1. Ba2NdWO6 (C2/m): r2SCAN+U (remark: 4f levels left out) energy above hull 17 meV/atom, density 7.37 g/cm³, net moment without 4f moments 0.00 μB per formula unit
2. BaCuBe2F8 (C2/m): r2SCAN shifted to the HSE06 gap refractive index at long wavelengths 1.40, electronic permittivity 1.96, refractive index at 589 nm 1.41, birefringence at long wavelengths 0.015, birefringence at 589 nm 0.016, Abbe number 120
3. AgCd2GaSe4 (I-42m), electron carriers: HSE06+SOC Seebeck coefficient at 900 K (doping 1e+18 per cm³) -370 μV/K, Seebeck coefficient at 900 K (doping 1e+19 per cm³) -185 μV/K, Seebeck coefficient at 900 K (doping 1e+20 per cm³) -64 μV/K
4. CuZn2AlSe4 (I-42m): r2SCAN+rVV10 calculated band gap 1.48 eV
5. SnP2Se6 (R3): full matrix elements in PBEsol, on HSE06's bands hole mobility from full matrix elements 23 cm²/(V s)
6. La4In3(10-10) slab (R-3), 8.4 Å thin film: SevenNet-l3i5 (machine-learned potential) surface energy 0.43 J/m2
7. molybdenite (molybdenum disulphide) (P63/mmc), Cl_S–V_S: hybrid DFT (HSE06) (remark: Cl_S–v_S(+1) has its parts in two layers) binding energy (positive if they attract) (Cl_S(+1) + v_S(0) → Cl_S–v_S(+1)) 0.00 eV
8. Ga8BiAs7 (F-43m), T/K = 600: DFT (r2SCAN) median free path (heat carriers) 50 nm, median speed (heat carriers) 2.3 km/s, median lifetime (heat carriers) 29 ps
9. Sc2ZrCo2 (C2/c): DFT (r2SCAN) largest spin moment within a sphere 0.56 μB, mean spin splitting in the top 1 eV of filled states 0.066 eV, mean spin splitting in the bottom 1 eV of empty states 0.054 eV, largest spin polarisation of a current 11 %, best other order less best altermagnet 0.7 meV per magnetic atom
10. KNa2VO4 (I-42m), at p = 5 GPa: hybrid DFT (HSE06) calculated band gap 5.72 eV
11. Mg2CdS3 (Fdd2): r2SCAN+U, scaled to measurement energy of Mn²⁺'s emission from r2SCAN+U 2.31 eV
12. Ca6Ag5Al (Immm): DFT (r2SCAN) unscreened plasma energy of free electrons 4.83 eV, least unscreened plasma energy over polarisations 4.16 eV, lowest plasmon 10.31 eV, plasmonic quality −ε1/ε2 at 633 nm 0.84, sunlight absorbed by an opaque piece 30 %, daylight through a 10 nm film 52 %
13. Cr4Se3S3 (R3): DFT (r2SCAN) magnetic moment 0.00 μB/atom
14. EuRhTeO6 (P-31c): DFT (r2SCAN) states at Fermi level with spin-orbit coupling 0.37 per eV per atom
15. SrMgAsF(101) slab (P4/nmm), Sr termination above MgF, from the bulk band edges: DFT (r2SCAN) surface electron affinity 1.25 eV
16. YCuSe2 (C2/m), Ni_Cu center: r2SCAN with HSE06 band edges zero phonon line (hole capture at charge -1) 1.14 eV, relaxation energy (hole capture at charge -1) 0.23 eV, mean phonon energy (hole capture at charge -1) 21 meV, lower bound on the Huang Rhys factor (hole capture at charge -1) 11.2, classical barrier to nonradiative capture (hole capture at charge -1) 0.88 eV, emission peak if radiative (hole capture at charge -1) 0.90 eV
17. RaB2H6 (R3m): r2SCAN+rVV10 mean Bader charge (Ra) 1.63 e, mean Bader charge (B) 1.16 e, mean Bader charge (H) -0.66 e
18. NiGa2MoO6 (C2/c): r2SCAN+U electrons per atom (filled shells, Ni 3d) 8.2, band centre from the valence band top (filled shells, Ni 3d) -3.06 eV, electrons per atom (filled shells, Ga 4s) 0.5, band centre from the valence band top (filled shells, Ga 4s) -6.92 eV, electrons per atom (filled shells, Ga 4p) 0.7, band centre from the valence band top (filled shells, Ga 4p) -4.85 eV
19. CaLaYAg(110) slab (P4mm), 7.7 Å thin film: DFT (r2SCAN) work function 2.85 eV
20. CuInGa4Te8 (P-42m): SG4 volume 29.7 Å³/atom
21. Sr3Ga2N4 (C2/c), at 300 K: DFT (r2SCAN) median free path (heat carriers) 42 nm, median speed (heat carriers) 3.0 km/s, median lifetime (heat carriers) 14 ps
22. CdMn2SnO6 (R3): MACE-MPA-0 (machine-learned potential) lowest optical phonon at the zone centre (negative if imaginary) 111.0 cm⁻¹
23. Zr2GeSi3 (C2221): DFT (r2SCAN) volume 17.0 Å³/atom
24. RbPrSe4 (P4/nbm): r2SCAN+rVV10 (remark: 4f levels left out) energy above hull 0.0 meV/atom, density 5.12 g/cm³